First-principles data

[HSE12s] Sr₃MnFeO₇ (Cmcm) (remark: not the ground state; doubtful: it includes the strain energy of another functional's geometry): energy relative to the I4mm order = -7.241 meV/atom